With r2SCAN, we obtain for SrIr2Al10 (space group Cmcm) a 11 component of the elastic stiffness tensor in Voigt notation of 233 GPa, a 12 component of the elastic stiffness tensor in Voigt notation of 64.7 GPa, a 13 component of the elastic stiffness tensor in Voigt notation of 60.4 GPa, a 22 component of the elastic stiffness tensor in Voigt notation of 246 GPa, a 23 component of the elastic stiffness tensor in Voigt notation of 58.7 GPa and a 33 component of the elastic stiffness tensor in Voigt notation of 226 GPa. With WC, we obtain for ScInAuAl (space group Pmmm) (remark: doubtful: it includes the strain energy of another functional's geometry) an E_form of -0.54 eV atom⁻¹. With HSE06, we obtain for YCrO4 (space group I41/amd) a calculated min. direct gap of 2.32 eV. With r2SCAN+U, we obtain for Mn3Cr3Sn2O16 (space group Cm) a shear elastic modulus of 67.1 GPa, an elastic modulus (E) of 174 GPa, a Poisson ratio (ν) of 0.30, a ρ_calc of 5.06 g/cm3, a bulk modulus B of 140 GPa and a universal anisotropy index A^U of 0.36. Calculations on L12 UIr3 with r2SCAN yield a reflectivity (450 nm) of 50 %, a reflectivity (550 nm) of 55 %, a reflectivity (633 nm) of 50 % and a reflectivity (650 nm) of 51 %. Calculations on GaTi4Ge2SbO16 (space group Pmma) with r2SCAN+rVV10 yield a shear elastic modulus of 114 GPa and an elastic modulus (E) of 292 GPa. Calculations on an interstitial H atom in BaPt2P3 (space group P2_1/c) with DD-RSH-CAM yield a (+1/0) thermodynamic transition level above the valence band edge of 0.48 eV and a (+1/0) thermodynamic transition level below the conduction band edge of 0.01 eV. With r2SCAN, we obtain for La5PdCu2 (space group I4/mcm) a mean Bader atomic volume of lanthanum of 27.9 Å^3, a mean Bader atomic volume of palladium of 33.4 Å^3 and a mean Bader atomic volume of copper of 24.4 Å^3.